Calculated properties

tantalum nickel germanide (TaNiGe) (#62); r2SCAN; volume of the unit cell (12 atoms) 167.6 Å³
Heusler ZrCu2Al (#225); PBEsol; cell volume V (Z = 4) 235.5 Å³
Nd-Ga compound Nd5Ga3 (#140); r2SCAN; cell volume (32 atoms) 905.3 Å³; volume per atom 28.29 Å³
ordered NiSi0.25Ge0.75 (#107); MACE-MPA-0 (machine-learned potential); unit-cell volume 204.9 Å³; number of atoms in the cell 16
A15 V3Si; revPBE+D3; unit-cell volume 97.20 Å³; number of atoms in the cell 8
In4Se3S (Cm); BEEF-vdW; volume of the conventional unit cell (16 atoms) 513.4 Å³; volume per atom 32.09 Å³
Al-Hf-Pt-Pd compound AlHfPtPd (#216); r2SCAN; unit cell volume (Z = 4) 261.8 Å³; volume per atom 16.36 Å³
anti-K2NiF4-type Ca4As2O; r2SCAN; volume of the conventional unit cell 316.4 Å³; number of formula units Z 2
Nb-Pt-Al compound NbPt2Al5 (#69); HSE06; conventional cell volume 489.1 Å³; number of formula units Z 4
VGaAl2 (I-4m2); r2SCAN; unit cell volume (Z = 2) 114.2 Å³
scandium tantalum oxide (ScTaO4) (#88); MACE-MPA-0 (machine-learned potential); unit-cell volume 269.6 Å³; number of atoms in the cell 24; volume per atom 11.23 Å³
Ge2ZrTiO8 (P2); rigid-ion Morse (force field); conventional cell volume (12 atoms) 138.4 Å³
Ba2PdPH (#11); PET-OMAD-S (machine-learned potential); cell volume V (10 atoms) 248.3 Å³
Ti (Im-3m); PBEsol; unit-cell volume (2 atoms) 32.91 Å³
K2Ge2Se5 (#14); r²SCAN+rVV10; cell volume V 2235 Å³; number of atoms in the cell 72; volume per atom 31.04 Å³
Ag4IBr3 (#221); GFN1-xTB (tight binding); unit cell volume 208.8 Å³; number of formula units Z 1; volume per atom 26.10 Å³
tungsten molybdenum silicide (WMo2Si6) (#21); TPSS; cell volume 240.0 Å³; number of atoms in the cell 18; volume per atom 13.33 Å³
Sn2GePb (#122); r2SCAN; unit cell volume 532.8 Å³; number of atoms in the cell 16
TiCrSe2 (P-3m1); PBE; unit cell volume 72.29 Å³; number of atoms in the cell 4
Ba-Sn compound BaSn5 (#191); SevenNet-0 (machine-learned potential); cell volume V (6 atoms) 186.4 Å³
Li3WO5H (#2); r2SCAN; unit cell volume (Z = 2) 172.0 Å³
MgIn2GeN4 (#6); mBEEF; volume of the unit cell (8 atoms) 110.3 Å³; volume per atom 13.79 Å³
RbAgCdSe2 (I-4m2); MACE-MPA-0+D3(BJ) (machine-learned potential); cell volume 270.5 Å³; number of atoms in the cell 10
gold phosphide (Au2P3) (#12); PBEsol; cell volume 375.1 Å³; number of atoms in the cell 20
iridium nickel silicide (IrNiSi4) (#166); r2SCAN; unit-cell volume (hexagonal axes, 18 atoms) 255.1 Å³
Ag-Au-Cu compound Ag3Au3Cu (#44); PBEsol; cell volume 225.3 Å³; number of atoms in the cell 14
Ti2(PO4)3 (#167); HSE06; unit cell volume (hexagonal axes, 102 atoms) 1392 Å³; volume per atom 13.65 Å³
L10 CoPt (#123); EAM (force field); unit-cell volume 25.76 Å³; number of atoms in the cell 2
cesium silver palladium oxide (CsAgPdO2) (#12); PBEsol; volume of the unit cell 341.1 Å³; number of atoms in the cell 20
Bi2S2Te (#12); r²SCAN+D3(BJ); volume of the conventional unit cell 288.6 Å³; number of formula units Z 2; volume per atom 28.86 Å³
niobium palladium phosphide (NbPd2P2) (#164); AM05; volume of the unit cell (Z = 1) 76.60 Å³
Sn5Ge4Pb (#160); GFN1-xTB (tight binding); unit-cell volume (hexagonal axes, 30 atoms) 917.7 Å³; volume per atom 30.59 Å³